Calculated properties

[r2SCAN+rVV10] BaBi2Mg2 (P-3m1, no. 164): orientationally averaged coefficient of linear thermal expansion αL at 300 K from fully quasiharmonic r²SCAN calculations = 14.4 ×10⁻⁶ K⁻¹, percentage of the positive CTE contribution offset by negative-Grüneisen modes at 300 K (r2SCAN) = 1 %
[r2SCAN+U] Mn2O7PV (Cm, no. 8), at T = 300 K: grain-interior phonon thermal conductivity parallel to a at 100 nm grain size = 2.0 W m-1 K-1, single-grain lattice thermal conductivity κl (b axis, 100 nm grain) = 2.1 W m-1 K-1, grain-interior phonon thermal conductivity parallel to c at 100 nm grain size = 2.4 W m-1 K-1
[r2SCAN+U+rVV10 shifted to the HSE06 gap] CsMnFeCl6 (P312): ordinary refractive index at 589 nm = 1.92, n (E ∥ c, λ = 589 nm) = 1.81
[r2SCAN+rVV10] LaScO3(100)–CoAl(110) interface: metal–substrate distance = 2.05 Å
[r2SCAN] Li2AmO3 (Cmmm): formation enthalpy = -2.52 eV atom⁻¹
[r2SCAN] PdS6Zr3 (R-3, no. 148): interband imaginary permittivity ε″ at 3 eV = 7.5, interband imaginary permittivity ε″ at 5 eV = 5.5
[r2SCAN] Ga2NiTb (Cmcm, no. 63): Δa/a (%) per 1% ΔV/V = 0.10, axial strain εb (%) at a volume strain of 1% = 0.53, percent c-axis strain at 1% volumetric strain = 0.37
[HSE06] PtNi4 (I4/m), -4.5% uniaxial strain along [110]: magnetic moment per atom = 0.79 μB/atom
[r2SCAN+rVV10] BiEuNa3Sb2Sr2 (Amm2, no. 38), 121Sb Mössbauer effect: isomer shift (IS) at the Sb site relative to InSb = 1.48 mm/s, eQV_zz(Sb) = -0.35 mm/s, EFG tensor eigenvalue Vzz for Sb = 0.80 ×10²¹ V/m², EFG asymmetry (Sb) = 0.36
[PBEsol] ordered Ga0.5Al0.5N (Pmc21, no. 26), (001)-plane biaxial strain: -2%: total energy per atom referenced to zero strain = 13.15 meV atom⁻¹, mean biaxial stress (tension positive) = -9.500 GPa
[PET-MAD-S 1.6 (machine-learned potential)] Cs4Ag2PAs (Amm2): volume = 35.9 A^3/atom
[r2SCAN+D3(BJ)] Pt3SeTe5 (R3, no. 146): formation enthalpy = -0.42 eV atom⁻¹